Simulation summary

rVV10 predicts that wurtzite BN has a relative energy vs. the sphalerite-type polymorph of 19.66 meV per atom.

PBE+D3(BJ) gives ZnS (P6_3/mmc) a relative energy vs. the sphalerite-type polymorph of 274.9 meV per atom.

LAK predicts that rock salt HgS (remark: doubtful: it includes the strain energy of another functional's geometry) has a relative energy vs. the sphalerite-type polymorph of 235.9 meV per atom.

LDA predicts that wurtzite InSb (P63mc) (started as Cmc21) (remark: doubtful: it includes the strain energy of another functional's geometry) has a relative energy vs. the sphalerite-type polymorph of 13.83 meV per atom.

LDA predicts that B1 CdS (remark: doubtful: it includes the strain energy of another functional's geometry) has a relative energy vs. the sphalerite-type polymorph of 70.37 meV per atom.

PET-OMAD-S (machine-learned potential) predicts that SiC (P-6m2) has a relative energy vs. the sphalerite-type polymorph of 1300 meV per atom.